First-principles data

| formula | symmetry | method | remark | net magnetic moment [μB per formula unit] |
|---|---|---|---|---|
| ScIr3B | Pm-3m | r²SCAN | - | 0.00 |
| tetragonal La4O5 (lanthanum oxide) | I4/m | r²SCAN | - | 0.00 |
| tetragonal TmGaSi (thulium gallium silicide) | I41md | r²SCAN | 4f moments left out | 0.00 |
| hexagonal Ca5Ni9Sn2B2 (calcium nickel tin boride) | P-6m2 | r²SCAN | - | 0.00 |
| tetragonal U(P2S6)2 | I41/a | r2SCAN+rVV10 | - | 2.00 |
| rhombohedral ScHfNb2C4 (scandium hafnium niobium carbide) | R3m | r²SCAN | - | 0.00 |
| cubic intermetallic CrIr3 | Pm-3m | PBEsol+SOC | - | 1.14 |
| LiPrAl2 | Cmcm | r²SCAN | 4f moments left out; the magnetic order is undecided | 0.18 |
| triclinic dimagnesium diborate | - | r²SCAN | - | 0.00 |
| CuAl2-type iron digermanide | - | r²SCAN | - | 0.00 |
| hexagonal Sc6Ge (scandium germanide) | P63/m | r²SCAN | the magnetic order is undecided | 1.45 |
| hexagonal YAu3S3 (yttrium gold sulfide) | P63/mmc | r2SCAN+rVV10 | - | 0.00 |
| cubic BaCe(O2)3 | Pm-3 | r²SCAN | - | 0.00 |
| trigonal intermetallic In2Al | P-3 | r²SCAN | - | 0.00 |
| cubic Rb3GdF6 (rubidium gadolinium fluoride) | Fm-3m | PBE+U | another spin order may be lower | 7.0 |
| alpha-Zn2V2O7 | C2/c | r²SCAN | - | 0.00 |
| tetragonal Mn7SnN2 (manganese tin nitride) | P4/mmm | r²SCAN | - | 2.59 |
| orthorhombic LuCuO3 (lutetium copper oxide) | Pnma | r2SCAN+U | - | 0.00 |
| rhombohedral CuCdSn2O6 (copper cadmium tin oxide) | R3 | HSE06 | another spin order may be lower | 1.0 |
| CaGeO3 wollastonite | P-1 | r²SCAN | - | 0.00 |
| RbMnSb | P4/nmm | PBE+U | - | 0.00 |
| CrV2ZnN | P4/mmm | PBEsol+SOC | doubtful | 0.41 |
| tetragonal Sc3SnO (scandium tin oxide) | P4/mbm | r2SCAN+rVV10 | - | 0.00 |
| tetragonal intermetallic CrRuPd6 | P4/mmm | r²SCAN | doubtful; another spin order may be lower | 7.18 |
| tetragonal CuHg2GaSe4 (copper mercury gallium selenide) | I-42m | PBEsol | - | 0.00 |
| rhombohedral V3FeO6 (vanadium iron oxide) | R3 | HSE06 | - | 11.0 |
| tetragonal HoNi2Si2 (holmium nickel silicide) | I4/mmm | r²SCAN | 4f moments left out | 0.00 |
| tetragonal intermetallic EuYIn2 | P4/mmm | r²SCAN | - | 0.00 |
| NaGe3P3 | Pmc21 | PBE | - | 0.00 |
| monoclinic Ti3Ru2O11 (titanium ruthenium oxide) | C2/c | r²SCAN | - | 0.00 |
| CaMgAg5 | I-4m2 | r²SCAN | - | 0.00 |
| KSrBAs2O8 | Cc | r²SCAN | - | 0.00 |